{"formula": "In₇Sb", "sg": "Fm3̄m, cubic", "xc": "DFT-r2SCAN", "R(450 nm) [%]": 84, "R(550 nm) [%]": 87, "R(633 nm) [%]": 86, "R(650 nm) [%]": 85}
{"formula": "Ni8OSe15", "sg": "Cm", "xc": "DFT-r2SCAN", "bulk modulus [GPa]": 76}
{"formula": "CaIn₂O₄", "sg": "Fd3̄m, cubic", "xc": "DFT-r2SCAN", "root-mean-square displacement of Ca along one axis at 298 K [angstrom]": 0.081, "root-mean-square displacement of In along one axis at 298 K [angstrom]": 0.072, "root-mean-square displacement of O along one axis at 298 K [angstrom]": 0.083}
{"formula": "LaCuSe₂", "sg": "P2₁/c, monoclinic", "xc": "DFT-r2SCAN", "formation energy [eV per atom]": -1.54}
{"formula": "BaGeO2(OH)2", "sg": "Cc", "xc": "r2SCAN with spin–orbit coupling", "SOC-induced valence-band spin splitting [meV]": 8, "conduction-band spin splitting [meV]": 0.00}
{"formula": "TiNbMo", "sg": "Fmm2, orthorhombic", "xc": "DFT-r2SCAN", "mean atomic volume [Å^3/atom]": 16.7}
{"formula": "Cs2Pt(NO3)5", "sg": "P3221", "xc": "DFT-r2SCAN", "net spin moment [μB/atom]": 0.04}
{"formula": "Ag3TlGa2Se6", "sg": "I-4", "xc": "PET-OMAD-S (machine-learned potential)", "bulk modulus [GPa]": 54}
{"formula": "FeSb₄", "sg": "C2/m, monoclinic", "xc": "DFT-HSE06", "computed band gap E_g [eV]": 0.00}
{"formula": "AgZn₂Al", "sg": "R3̄m, rhombohedral", "xc": "DFT-r2SCAN", "transport spin polarization (negative if minority spins dominate) [%]": 0.00, "min. plasma freq. over all directions [eV]": 7.50, "free-carrier plasma frequency along the direction where it is highest [eV]": 8.53, "resistivity–mean free path product [10⁻¹⁶ Ω m²]": 9.2, "ρλ along the best axis [10⁻¹⁶ Ω m²]": 8.4, "ρλ along the worst axis [10⁻¹⁶ Ω m²]": 11.3}
{"formula": "BaMg3Pb2", "sg": "C2/m", "xc": "DFT-r2SCAN", "mean atomic volume [Å^3/atom]": 30.1}
{"formula": "LuAgP₂S₆", "sg": "P3̄1c, trigonal", "xc": "r2SCAN+rVV10", "E_exf per unit area [meV/Å²]": 15.9, "E_exfol/atom [meV atom⁻¹]": 54, "ionization potential (IP) of the isolated layer [eV]": 6.45, "monolayer electron affinity [eV]": 3.79, "out-of-plane distance between a layer's outermost nuclei [angstrom]": 3.38}
{"formula": "TaIrPtNi", "sg": "I4̄m2, tetragonal", "xc": "optB86b-vdW", "formation energy [eV per atom]": -0.58}
{"formula": "Nb₂CoIrSn₂", "sg": "Pm, monoclinic", "case": "119Sn Mössbauer resonance", "xc": "DFT-r2SCAN", "mean IS (vs. CaSnO₃ or SnO₂) [mm/s]": 1.41}
{"formula": "Cs₂CaI₄", "sg": "I4/mmm, tetragonal", "case": "Br replacing I (2-fold site), site fraction 1/20", "xc": "DFT-r2SCAN", "substitutional energy [eV]": -0.41}
{"formula": "ZnIn₆Sn₂", "sg": "C2/m, monoclinic", "xc": "DFT-r2SCAN", "Re ε_r at 633 nm wavelength": -43, "Im(ε) at 633 nm": 19}
{"formula": "Cd₄Te₃S", "sg": "Pmn2₁, orthorhombic", "case": "interstitial S, growth conditions most conducive to defect formation", "xc": "r2SCAN+rVV10 with HSE06 band edges", "remark": "further charges may be stable", "charge-state -2 formation energy (E_F at the VB maximum) [eV]": 4.75}
{"formula": "Mg₅Pd₆Ga", "sg": "Immm, orthorhombic", "xc": "DFT-r2SCAN", "Pd 4d partial density of states at the Fermi level per eV per Pd atom": 0.23, "Ga 4s partial density of states at the Fermi level per eV per Ga atom": 0.083, "Ga 4p partial density of states at the Fermi level per eV per Ga atom": 0.67}
{"formula": "Ca(N₃)₂", "sg": "Fddd, orthorhombic", "xc": "DFT-r2SCAN", "maximum polar LO phonon wavenumber [cm^-1]": 2258}
{"formula": "BaAg2HfSe4", "sg": "I222", "xc": "r2SCAN-L", "mean atomic volume [Å^3/atom]": 28.4}
{"formula": "PbPdTeO6", "sg": "P-31c", "xc": "r2SCAN shifted to the HSE06 gap", "n_⊥c (λ = 589 nm)": 2.66, "refractive index along the c axis at 589 nm": 2.52}
{"formula": "Mg₄CrRh₅", "sg": "P4/mmm, tetragonal", "xc": "DFT-r2SCAN", "Bader partial charge averaged over Mg sites [e]": 1.58, "Bader partial charge averaged over Cr sites [e]": 0.95, "Bader partial charge averaged over Rh sites [e]": -1.46}
{"formula": "Ca₃Nb₄O₁₂F₂", "sg": "R3̄m, rhombohedral", "xc": "r2SCAN with spin–orbit coupling", "SOC-induced valence-band spin splitting [meV]": 0.00, "valence-band linear Rashba/Dresselhaus spin-splitting coefficient [eV Å]": 0.00, "conduction-band spin splitting [meV]": 0.00, "conduction-band spin-splitting coefficient α [eV Å]": 0.00}
{"formula": "ZrCoNiSi2", "sg": "I-4m2", "xc": "DFT-r2SCAN", "mean atomic volume [Å^3/atom]": 13.6}
{"formula": "Co₂NiInN", "sg": "P4/mmm, tetragonal", "xc": "DFT-r2SCAN", "Co 3d partial density of states at the Fermi level per eV per Co atom": 0.76, "Ni 3d partial density of states at the Fermi level per eV per Ni atom": 0.45, "In 5s partial density of states at the Fermi level per eV per In atom": 0.032, "In 5p partial density of states at the Fermi level per eV per In atom": 0.061, "N 2p partial density of states at the Fermi level per eV per N atom": 0.091}
{"formula": "4H-Si", "xc": "DFT-PBEsol", "polycrystalline shear modulus in the Voigt-Reuss-Hill approximation [GPa]": 60.91, "polycrystalline Young's modulus (Hill) [GPa]": 150.2, "second-order elastic constant C11 [GPa]": 183.6, "second-order elastic constant C12 [GPa]": 55.79, "second-order elastic constant C13 [GPa]": 41.11, "measured": "Si (Fd-3m): shear modulus 66.6 GPa (isotropic aggregate from single-crystal elastic data), Young's modulus 163 GPa"}
{"formula": "bilayer with MoTeS on top of HfSe₂", "xc": "r2SCAN+rVV10 with HSE06 band edges", "remark": "this method failed a lab check: barrier for holes", "band offset VBM(HfSe₂) − VBM(MoTeS) [eV]": 0.341}
{"formula": "Ca2Ni2In", "sg": "C2/c", "xc": "DFT-r2SCAN", "shear elastic modulus [GPa]": 27.8, "Young's modulus [GPa]": 72.4, "Poisson's ratio": 0.30, "D_calc [g cm⁻³]": 4.98, "bulk modulus [GPa]": 60.0, "universal anisotropy index A^U": 0.19}
{"formula": "SrCaAs2", "sg": "P-62m", "case": "at 300 K", "xc": "r2SCAN+rVV10", "κ_L along a [W/(m·K)]": 4.2, "lattice thermal conductivity along [010] [W/(m·K)]": 4.2, "κ_lat (c axis) [W/(m·K)]": 4.2}
{"formula": "Rb₂BaNb₂O₇", "sg": "C2/m, monoclinic", "xc": "DFT-r2SCAN", "number of 2p electrons per oxygen atom in filled states": 5.0, "mean energy of the filled oxygen 2p states measured from the valence band edge [eV]": -2.01}
{"formula": "TaVGeC", "sg": "P6₃mc, hexagonal", "xc": "DFT-r2SCAN", "bandgap calculated with spin–orbit coupling (SOC) [eV]": 0.00}
{"formula": "La3PtNTe", "sg": "P21/m", "xc": "r2SCAN+rVV10", "solar absorptivity of the opaque material [%]": 66, "visible light transmittance of a 10 nm film [%]": 61, "energy width ΔE of the hyperbolic window [eV]": 0.00, "interband ε_2 averaged over 800–2500 nm": 17}